Calculated properties

## Mg4Pt4Sc5 (space group I4/m)
r2SCAN results
mean net atomic charge of Sc from Bader analysis: 1.47 e
mean net atomic charge of Mg from Bader analysis: 1.43 e
mean net atomic charge of Pt from Bader analysis: -3.27 e

## HfVSe4 (space group C2/m)
r2SCAN+rVV10 results
mean net atomic charge of Hf from Bader analysis: 2.01 e
mean net atomic charge of V from Bader analysis: 1.43 e
mean net atomic charge of Se from Bader analysis: -0.86 e

## CuO10U3 (space group P-1)
r2SCAN+U results
mean net atomic charge of Cu from Bader analysis: 1.34 e
mean net atomic charge of U from Bader analysis: 3.04 e
mean net atomic charge of O from Bader analysis: -1.05 e

## C12H14Cl2N4Pd2 (space group P21/c)
r2SCAN+rVV10 results
mean net atomic charge of Pd from Bader analysis: 0.63 e
mean net atomic charge of C from Bader analysis: 0.02 e
mean net atomic charge of N from Bader analysis: -0.85 e
mean net atomic charge of H from Bader analysis: 0.23 e
mean net atomic charge of Cl from Bader analysis: -0.68 e

## Cs5F12Np2 (space group P-1)
r2SCAN+U results
mean net atomic charge of Cs from Bader analysis: 0.92 e
mean net atomic charge of Np from Bader analysis: 2.62 e
mean net atomic charge of F from Bader analysis: -0.82 e

## CaCu2In4 (space group Pnma)
r2SCAN results
mean net atomic charge of Ca from Bader analysis: 1.35 e
mean net atomic charge of Cu from Bader analysis: -0.53 e
mean net atomic charge of In from Bader analysis: -0.07 e

## Ga6Mg4Pd7 (space group Im-3m)
r2SCAN results
mean net atomic charge of Mg from Bader analysis: 1.61 e
mean net atomic charge of Pd from Bader analysis: -1.00 e
mean net atomic charge of Ga from Bader analysis: 0.09 e

## BaNp3O12Tl2 (space group C2/m)
r2SCAN+U results
mean net atomic charge of Tl from Bader analysis: 0.86 e
mean net atomic charge of Ba from Bader analysis: 1.65 e
mean net atomic charge of Np from Bader analysis: 2.93 e
mean net atomic charge of O from Bader analysis: -1.01 e

## Li3Sc3Te8Ti (space group R-3m)
r2SCAN+rVV10 results
mean net atomic charge of Li from Bader analysis: 0.90 e
mean net atomic charge of Sc from Bader analysis: 1.69 e
mean net atomic charge of Ti from Bader analysis: 1.58 e
mean net atomic charge of Te from Bader analysis: -1.17 e

## Cu4S4Zn (space group I-42m)
r2SCAN results
mean net atomic charge of Cu from Bader analysis: 0.59 e
mean net atomic charge of Zn from Bader analysis: 0.89 e
mean net atomic charge of S from Bader analysis: -0.81 e

## CoNiPdS4 (space group Imma)
r2SCAN results
mean net atomic charge of Ni from Bader analysis: 0.71 e
mean net atomic charge of Co from Bader analysis: 0.77 e
mean net atomic charge of Pd from Bader analysis: 0.32 e
mean net atomic charge of S from Bader analysis: -0.45 e

## AgGe2O7Zr (space group C2)
r2SCAN results
mean net atomic charge of Ag from Bader analysis: 1.08 e
mean net atomic charge of Zr from Bader analysis: 2.74 e
mean net atomic charge of Ge from Bader analysis: 2.52 e
mean net atomic charge of O from Bader analysis: -1.27 e

## K2O10UW2 (space group Pnma)
r2SCAN results
mean net atomic charge of K from Bader analysis: 0.89 e
mean net atomic charge of U from Bader analysis: 3.06 e
mean net atomic charge of W from Bader analysis: 3.10 e
mean net atomic charge of O from Bader analysis: -1.11 e

## Au4Mg2SrZn (space group R-3m)
r2SCAN results
mean net atomic charge of Sr from Bader analysis: 1.44 e
mean net atomic charge of Mg from Bader analysis: 1.59 e
mean net atomic charge of Au from Bader analysis: -1.28 e
mean net atomic charge of Zn from Bader analysis: 0.51 e

## GaO6SbZn2 (space group R3)
r2SCAN results
mean net atomic charge of Zn from Bader analysis: 1.36 e
mean net atomic charge of Ga from Bader analysis: 2.04 e
mean net atomic charge of Sb from Bader analysis: 3.06 e
mean net atomic charge of O from Bader analysis: -1.30 e

## Cl8Mo2O (space group C2/m)
r2SCAN+U+rVV10 results
mean net atomic charge of Mo from Bader analysis: 2.24 e
mean net atomic charge of O from Bader analysis: -0.90 e
mean net atomic charge of Cl from Bader analysis: -0.45 e

## beta-SnF2 (space group P212121)
r2SCAN results
mean net atomic charge of Sn from Bader analysis: 1.61 e
mean net atomic charge of F from Bader analysis: -0.80 e

## As3K5O10 (space group P2_12_12_1)
r2SCAN results
mean net atomic charge of K from Bader analysis: 0.87 e
mean net atomic charge of As from Bader analysis: 2.75 e
mean net atomic charge of O from Bader analysis: -1.26 e

## Os4Si14Y5 (space group P2_1/c)
r2SCAN results
mean net atomic charge of Y from Bader analysis: 1.72 e
mean net atomic charge of Os from Bader analysis: -1.69 e
mean net atomic charge of Si from Bader analysis: -0.13 e

## Ca3Ce2HfN6 (space group C2/m)
r2SCAN results
mean net atomic charge of Ca from Bader analysis: 1.45 e
mean net atomic charge of Ce from Bader analysis: 1.98 e
mean net atomic charge of Hf from Bader analysis: 2.35 e
mean net atomic charge of N from Bader analysis: -1.78 e

## Co2Ge2Pd (space group P4/mbm)
r2SCAN results
mean net atomic charge of Co from Bader analysis: -0.02 e
mean net atomic charge of Pd from Bader analysis: -0.23 e
mean net atomic charge of Ge from Bader analysis: 0.14 e

## AgGaSc (space group P6_3/mmc)
r2SCAN results
mean net atomic charge of Sc from Bader analysis: 1.54 e
mean net atomic charge of Ag from Bader analysis: -1.02 e
mean net atomic charge of Ga from Bader analysis: -0.51 e

## Rb6NiSi2O8 (space group P-1)
r2SCAN+U results
mean net atomic charge of Rb from Bader analysis: 0.85 e
mean net atomic charge of Ni from Bader analysis: 0.95 e
mean net atomic charge of Si from Bader analysis: 3.27 e
mean net atomic charge of O from Bader analysis: -1.57 e

## Cl6LiNpPb (space group P-31c)
r2SCAN+U results
mean net atomic charge of Li from Bader analysis: 0.92 e
mean net atomic charge of Pb from Bader analysis: 1.39 e
mean net atomic charge of Np from Bader analysis: 2.12 e
mean net atomic charge of Cl from Bader analysis: -0.74 e

## F5FrPd (space group Imma)
r2SCAN results
mean net atomic charge of Fr from Bader analysis: 0.98 e
mean net atomic charge of Pd from Bader analysis: 1.91 e
mean net atomic charge of F from Bader analysis: -0.58 e

## BiBr4Hg2Tl (space group Cm)
r2SCAN+rVV10 results
mean net atomic charge of Tl from Bader analysis: 0.69 e
mean net atomic charge of Bi from Bader analysis: 1.43 e
mean net atomic charge of Hg from Bader analysis: 0.06 e
mean net atomic charge of Br from Bader analysis: -0.56 e

## Br4IK (space group I4/mcm)
r2SCAN+rVV10 results
mean net atomic charge of K from Bader analysis: 0.85 e
mean net atomic charge of I from Bader analysis: 0.86 e
mean net atomic charge of Br from Bader analysis: -0.43 e

## Br6KLi2Np (space group R3)
r2SCAN+U results
mean net atomic charge of K from Bader analysis: 0.86 e
mean net atomic charge of Li from Bader analysis: 0.92 e
mean net atomic charge of Np from Bader analysis: 2.01 e
mean net atomic charge of Br from Bader analysis: -0.78 e

## Cs2F12ScZn3 (space group R-3m)
r2SCAN results
mean net atomic charge of Cs from Bader analysis: 0.95 e
mean net atomic charge of Zn from Bader analysis: 1.63 e
mean net atomic charge of Sc from Bader analysis: 2.25 e
mean net atomic charge of F from Bader analysis: -0.75 e

## MoP2Ti2 (space group P4/mbm)
r2SCAN results
mean net atomic charge of Ti from Bader analysis: 1.38 e
mean net atomic charge of Mo from Bader analysis: 0.08 e
mean net atomic charge of P from Bader analysis: -1.42 e

## FGa2La6N (space group Fm-3m)
r2SCAN+rVV10 results
mean net atomic charge of La from Bader analysis: 1.05 e
mean net atomic charge of Ga from Bader analysis: -1.76 e
mean net atomic charge of N from Bader analysis: -1.86 e
mean net atomic charge of F from Bader analysis: -0.90 e

## CsKBiO3 (space group C2/c)
r2SCAN results
mean net atomic charge of Cs from Bader analysis: 0.84 e
mean net atomic charge of K from Bader analysis: 0.83 e
mean net atomic charge of Bi from Bader analysis: 2.04 e
mean net atomic charge of O from Bader analysis: -1.24 e